## Mg3In2Sn3 [Immm]
r2SCAN meta-GGA results
energy above hull: 96 meV/atom
cohesive energy: 2.51 eV/atom
states at Fermi level: 0.39 per eV per atom
unenhanced Sommerfeld coefficient: 7.28 mJ/(mol K²)
density: 5.68 g/cm³
formation energy with spin-orbit coupling: -0.050 eV/atom

## Ba8PdAu2P [P2/m]
r2SCAN meta-GGA results
energy above hull: 26 meV/atom
cohesive energy: 3.18 eV/atom
states at Fermi level: 0.71 per eV per atom
unenhanced Sommerfeld coefficient: 20.2 mJ/(mol K²)
density: 4.74 g/cm³
formation energy with spin-orbit coupling: -0.629 eV/atom